## Ag3ZnCu2Sc6 [I4mm]
PBEsol results
volume of the conventional unit cell: 436.7 Å³
number of formula units Z: 2

## MoSi2N4 [R3m]
r2SCAN results
volume of the conventional unit cell (hexagonal axes, Z = 3): 222.0 Å³

## Bi4TiZrRb4 [I222]
HSE06 results
volume of the conventional unit cell: 890.8 Å³
number of formula units Z: 2

## TaTbON2 [Pnma]
PBE results
volume of the conventional unit cell (Z = 4): 250.6 Å³
volume per atom: 12.53 Å³

## AlGa3InP5 [Imm2]
PET-MAD-S 1.6 (machine-learned potential) results
volume of the conventional unit cell: 426.5 Å³
number of formula units Z: 2
volume per atom: 21.32 Å³

## cubic HfCaF6
SCAN+rVV10 results
volume of the conventional unit cell: 604.9 Å³
number of formula units Z: 4
volume per atom: 18.90 Å³

## HgIn2Se4 [I-4]
r²SCAN0 results
volume of the conventional unit cell (14 atoms): 406.8 Å³
volume per atom: 29.06 Å³

## H-phase AlTi2C
r2SCAN results
volume of the conventional unit cell (Z = 2): 110.8 Å³

## HfAlSe [P4/nmm]
HSE06 results
volume of the conventional unit cell (Z = 2): 115.5 Å³
volume per atom: 19.25 Å³

## trilithium vanadate (Li3VO4) [I-43m]
r²SCAN+U results
volume of the conventional unit cell (Z = 8): 533.8 Å³

## scandium orthoaluminate (ScAlO3) [P2_1/m]
HSE06 results
volume of the conventional unit cell (10 atoms): 118.2 Å³

## SiSn [R-3m]
r²SCAN+SOC results
volume of the conventional unit cell (hexagonal axes, 24 atoms): 647.6 Å³

## Mo5AlTi [Fmm2]
MACE-MPA-0 (machine-learned potential) results
volume of the conventional unit cell: 439.4 Å³
number of atoms in the cell: 28
volume per atom: 15.69 Å³

## Au6Pd5Ni [Immm]
r2SCAN results
volume of the conventional unit cell: 381.8 Å³
number of formula units Z: 2

## GeCu [P6_3/mmc]
MS2 results
volume of the conventional unit cell: 59.81 Å³
number of formula units Z: 2
volume per atom: 14.95 Å³

## Mg2CdSb2 [P-4m2]
r2SCAN results
volume of the conventional unit cell (Z = 1): 146.6 Å³
volume per atom: 29.33 Å³